Q: What does DFT-r2SCAN give for CuPdCaAs$_2$ [I$\bar{4}$m2, no. 119]?
A: The hyperbolic bandwidth is 0.18 eV and the average interband contribution to Im(ε) in the 800–2500 nm range is 16.

Q: What does DFT-r2SCAN give for a dilute solid solution of iron in bcc Nb (remark: it replaces Nb)?
A: The solution energy referenced to the solute's elemental chemical potential is 0.45 eV, the solution energy E$_{sol}$ at solute saturation is 0.51 eV, the volume change is -6.7 Å³ per solute atom and the magnetic moment of the solute atom is 2.3 Bohr magnetons.

Task: estimate the DFT-r2SCAN result for Dion–Jacobson Nb$_4$Ca$_2$NaRbO$_{13}$.
Answer: computed direct gap E$_g$^dir 2.67 eV

Task: estimate the r2SCAN with spin–orbit coupling result for V$_3$CrGaSe$_8$ [R3m, no. 160].
Answer: spin contribution to the magnetization 0.34 T